Simulation summary

formula & space group & method & volume-specific absorption cross-section σ$_{abs}$/V of a small sphere in H₂O (400–700 nm) [μm²/μm³] & volume-specific absorption cross-section σ$_{abs}$/V of a small sphere in H₂O (700–1350 nm) [μm²/μm³] \\
\hline
monoclinic B$_4$Rh$_5$Ru & C2/m & DFT (r2SCAN) & 18 & 4.6 \\
AgZn2 & Cm & DFT (r2SCAN) & 12 & 2.5 \\
orthorhombic Al$_2$Ni$_3$ & Fdd2 & DFT (r2SCAN) & 19 & 6.3 \\
orthorhombic AuIn$_4$RhY$_2$ & Amm2 & DFT (r2SCAN) & 15 & 5.3 \\
Mg4AgAu2 & R-3m & DFT (r2SCAN) & 17 & 2.3 \\
orthorhombic SeZr & Pnma & DFT (r2SCAN) & 16 & 5.4 \\
tetragonal InPtRh$_2$ & I4/mmm & DFT (r2SCAN) & 13 & 3.5 \\
rhombohedral GeSe$_4$Si$_3$Y$_8$ & R$\bar{3}$m & DFT (r2SCAN) & 16 & 6.5 \\
Pd2PtAgAu4 & P4/mmm & DFT (r2SCAN) & 21 & 5.0 \\
Zr8Ge2C3N3 & P-3m1 & DFT (r2SCAN) & 19 & 5.0 \\
orthorhombic PtRhSn$_2$ & Pmc2$_1$ & DFT (r2SCAN) & 13 & 4.2 \\
tetragonal In$_2$LaPtRh & P4/nmm & DFT (r2SCAN) & 21 & 6.1 \\
orthorhombic Ag$_6$In$_6$La & Immm & DFT (r2SCAN) & 14 & 3.3 \\
orthorhombic Pd$_2$PtTi & Cmcm & DFT (r2SCAN) & 7.7 & 2.0 \\
orthorhombic In$_4$Y & Imma & DFT (r2SCAN) & 9.6 & 2.6 \\
cubic AuPd$_7$ & Fm$\bar{3}$m & DFT (r2SCAN) & 17 & 3.2 \\